Simulation summary

r²SCAN+rVV10 run on Cu2AsF in P63/mmc finished: volume of the unit cell = 106.8 Å³, number of formula units Z = 2
r²SCAN run on AgAlMg2 in Pmmm finished: volume of the unit cell = 73.96 Å³, number of formula units Z = 1, volume per atom = 18.49 Å³
PBE run on Ba6GeN2Te in P-6m2 finished: volume of the unit cell = 333.8 Å³, number of atoms in the cell = 10, volume per atom = 33.38 Å³
PBEsol run on NiPdSn4 in P4/mmm finished: volume of the unit cell = 126.5 Å³, number of atoms in the cell = 6